Calculated properties

With r²SCAN+rVV10, we obtain for tetragonal CsTlPbBi₂ in I-4m2 a mean energy of the filled bismuth 6p states measured from the Fermi level of -2.36 eV.